WMnMg₂O₆ in #146 by r²SCAN+U → volume 10.9 A^3/atom
AgInSn2 in P4/mmm by HSEsol (remark: without LO-TO splitting) → highest Γ-point phonon frequency 111 cm⁻¹
CuNi₂Y₃Si₅S(001) surface in #59, no spin by DFT (r2SCAN) → surface energy σ 0.36 J m⁻²
CoPt3Ge4 in Pm by DFT (r2SCAN) → magnetization M 0.00 Bohr magnetons per atom